Simulation summary

Q: What does DFT-r2SCAN give for Sc₅Bi₄Se (No. 139)?
A: The superconducting transition temperature for μ* = 0.10 is 0.27 K and the superconducting transition temperature for μ* = 0.16 is 0.00 K.